{"formula": "Cr3CoB2", "sg": "Fmm2", "xc": "MACE-MPA-0 (machine-learned potential)", "cell volume [Å³]": 217.8, "number of formula units Z": 4}
{"formula": "Cd3SSeTe", "sg": "Imm2", "xc": "Stillinger-Weber (force field)", "cell volume [Å³]": 343.6, "number of formula units Z": 2}
{"formula": "LiPtSn", "sg": "F-43m", "xc": "MACE-MPA-0 (machine-learned potential)", "cell volume [Å³]": 244.0, "number of atoms in the cell": 12}
{"formula": "anhydrous potassium alum", "sg": "P-3", "xc": "HSE06", "cell volume (Z = 1) [Å³]": 160.1}
{"formula": "LaAgSb2", "sg": "P4/nmm", "xc": "PET-OMAD-S (machine-learned potential)", "cell volume [Å³]": 203.8, "number of atoms in the cell": 8}
{"formula": "SiC", "sg": "R3m", "xc": "r²SCAN+rVV10", "cell volume (hexagonal axes) [Å³]": 618.6, "number of atoms in the cell": 60}
{"formula": "GeSi3O8", "sg": "C2", "xc": "r2SCAN", "cell volume [Å³]": 344.9, "number of formula units Z": 2}
{"formula": "TiW", "sg": "Cmmm", "xc": "r2SCAN", "cell volume (4 atoms) [Å³]": 64.02, "volume per atom [Å³]": 16.01}
{"formula": "blue gold (AuIn2)", "xc": "revPBE", "cell volume (Z = 4) [Å³]": 309.7}
{"formula": "HgZnSeS", "sg": "P3m1", "xc": "r2SCAN", "cell volume [Å³]": 97.23, "number of formula units Z": 1, "volume per atom [Å³]": 24.31}
{"formula": "CsBe4Sb3", "sg": "P4/mmm", "xc": "revTPSS", "cell volume [Å³]": 184.6, "number of formula units Z": 1, "volume per atom [Å³]": 23.07}
{"formula": "CuAg3Cd2I8", "sg": "C2", "xc": "PBEsol", "cell volume [Å³]": 983.2, "number of formula units Z": 2}
{"formula": "PdAgNiIn", "sg": "P3m1", "xc": "PET-OMat-S (machine-learned potential)", "cell volume [Å³]": 66.86, "number of formula units Z": 1}
{"formula": "Ta2Se5", "sg": "Cmmm", "xc": "SevenNet-l3i5 (machine-learned potential)", "cell volume [Å³]": 403.1, "number of formula units Z": 2, "volume per atom [Å³]": 28.80}
{"formula": "Mg2Zn2S3Se", "sg": "P3m1", "xc": "PBEsol", "cell volume [Å³]": 173.2, "number of formula units Z": 1}
{"formula": "Ti2CuAl", "sg": "P4/mmm", "xc": "r2SCAN", "cell volume [Å³]": 59.80, "number of formula units Z": 1}
{"formula": "Mg4ZnS5", "sg": "R3m", "xc": "SevenNet-l3i5+D3(BJ) (machine-learned potential)", "cell volume (hexagonal axes, 30 atoms) [Å³]": 651.8, "volume per atom [Å³]": 21.73}
{"formula": "Hg2SSe", "sg": "Cm", "xc": "PBEsol", "cell volume [Å³]": 436.9, "number of formula units Z": 4}
{"formula": "Ba2SrS3", "sg": "Immm", "xc": "PET-MAD-S 1.6 (machine-learned potential)", "cell volume (12 atoms) [Å³]": 375.2}
{"formula": "Ba2Pt6AlP", "sg": "R-3m", "xc": "PBEsol", "cell volume (hexagonal axes, Z = 3) [Å³]": 619.6}
{"formula": "Nb4Ag", "sg": "I4/m", "xc": "SevenNet-l3i5 (machine-learned potential)", "cell volume [Å³]": 183.5, "number of formula units Z": 2}
{"formula": "Y2Co3Ru", "sg": "P6_3/mmc", "xc": "r2SCAN", "cell volume (Z = 2) [Å³]": 192.8}
{"formula": "Hf4ZrS5Se5", "sg": "P3m1", "xc": "r²SCAN+D3(BJ)", "cell volume [Å³]": 357.6, "number of formula units Z": 1}
{"formula": "hcp Ru", "sg": "P63/mmc", "xc": "optB86b-vdW", "cell volume [Å³]": 26.97, "number of atoms in the cell": 2}
{"formula": "Ag3BrI2", "sg": "Imm2", "xc": "MS-PBEl", "cell volume (Z = 2) [Å³]": 413.2, "volume per atom [Å³]": 34.43}
{"formula": "HgZn15O16", "sg": "Cm", "xc": "B3LYP", "cell volume [Å³]": 805.1, "number of atoms in the cell": 64}
{"formula": "Zn4Te3Se", "sg": "I4mm", "xc": "r²SCAN+rVV10", "cell volume [Å³]": 422.5, "number of atoms in the cell": 16}
{"formula": "Nb3V5Pd", "sg": "Imm2", "xc": "r2SCAN", "cell volume (Z = 2) [Å³]": 271.7, "volume per atom [Å³]": 15.09}
{"formula": "Cu2MnSiS4", "sg": "I-42m", "xc": "r2SCAN", "cell volume (16 atoms) [Å³]": 293.6}
{"formula": "Zr8Ni", "sg": "I4/mmm", "xc": "r2SCAN", "cell volume (Z = 2) [Å³]": 385.3}
{"formula": "YNi2Ge2", "sg": "I4/mmm", "xc": "r²SCAN+rVV10", "cell volume [Å³]": 157.4, "number of formula units Z": 2}
{"formula": "FeCo3", "sg": "P-6m2", "xc": "revTPSS", "cell volume [Å³]": 42.44, "number of formula units Z": 1}